Ge2LaNbO8 (I-4m2)
functional: r2SCAN
conventional cell volume (Z = 2): 305.6 Å³

scandium tantalum chloride ScTaCl8 (P2)
functional: PBE+D3(BJ)
unit-cell volume (Z = 1): 266.5 Å³

cubic diamond (C)
functional: B3LYP
volume of the conventional unit cell (8 atoms): 45.44 Å³
volume per atom: 5.680 Å³

HHgSbSr (P-3m1)
functional: PBEsol
cell volume V (Z = 2): 184.5 Å³

Pr3NSe3 (Pnma)
functional: r2SCAN+rVV10
unit cell volume: 723.5 Å³
number of atoms in the cell: 28

strontium iridium iron germanide SrIrFeGe2 (F222)
functional: SevenNet-l3i5 (machine-learned potential)
volume of the conventional unit cell (Z = 4): 381.3 Å³
volume per atom: 19.07 Å³

CsFrKNbO4 (I-4)
functional: vdW-DF-cx
conventional cell volume (Z = 2): 379.2 Å³
volume per atom: 23.70 Å³

hafnium niobium nitride Hf4NbN4 (I4/m)
functional: PBEsol
unit-cell volume: 221.0 Å³
number of formula units Z: 2

Hf2TiAu9 intermetallic (P-3m1)
functional: PBEsol
volume of the unit cell: 212.4 Å³
number of atoms in the cell: 12
volume per atom: 17.70 Å³

TiMn4Al intermetallic (F-43m)
functional: rSCAN
volume of the unit cell: 287.3 Å³
number of atoms in the cell: 24
volume per atom: 11.97 Å³

IrAl5 intermetallic (Pmmm)
functional: r2SCAN
unit cell volume: 89.24 Å³
number of atoms in the cell: 6

Ta2Ni2Ru intermetallic (P4/mbm)
functional: r2SCAN
unit cell volume (Z = 2): 139.9 Å³
volume per atom: 13.99 Å³

YPd2Al (P63/mmc)
functional: vdW-DF-cx
unit cell volume: 147.8 Å³
number of formula units Z: 2

CsBi2GaO5 (C2/m)
functional: r2SCAN
volume of the unit cell (Z = 4): 699.1 Å³
volume per atom: 19.42 Å³

rock-salt MgTe
functional: LDA
unit cell volume (Z = 4): 203.5 Å³

magnesium technetium cobalt phosphide MgTc3Co3P4 (P-6m2)
functional: PBEsol
unit cell volume: 137.3 Å³
number of formula units Z: 1